1. CrBO3 in R-3c: r2SCAN+U electron mass (in the ab plane) 2.1 m_e, electron mass (along c) 2.2 m_e
2. C11H15BO3 in P-1: r2SCAN+rVV10 electron mass (at 14° from the normal to the ab plane) 2.2 m_e, electron mass (at 23° from a) 4.2 m_e, electron mass (at 18° from b) 17 m_e
3. AgCoF4 in Cmmm: r2SCAN+U electron mass (along b) 2.1 m_e, electron mass (along c) 16 m_e
4. Rb2KBi in P6_3/mmc: r2SCAN+rVV10 electron mass (in the ab plane) 0.14 m_e, electron mass (along c) 0.10 m_e
5. Ba2LaRuO6 in R-3: r2SCAN electron mass (in the ab plane) 1.1 m_e, electron mass (along c) 1.1 m_e
6. LaBO3 in R3m: r2SCAN electron mass (in the ab plane) 4.3 m_e, electron mass (along c) 1.5 m_e
7. Tl2GeBr2F2 in I4/mmm: r2SCAN electron mass (in the ab plane) 0.59 m_e, electron mass (along c) 0.35 m_e
8. AgSeCl5 in C2/c: r2SCAN+rVV10 electron mass (at 25° from the normal to the ab plane) 2.3 m_e, electron mass (along [10−1]) 3.8 m_e, electron mass (along b) 18 m_e